First-principles data

LDA run on HgPbMg₂Te₄ (P3m1) finished: unit-cell volume (Z = 1) = 281.2 Å³, volume per atom = 35.15 Å³
r²SCAN run on In2Al2As2PSb (Cm) finished: unit-cell volume = 420.3 Å³, number of atoms in the cell = 16, volume per atom = 26.27 Å³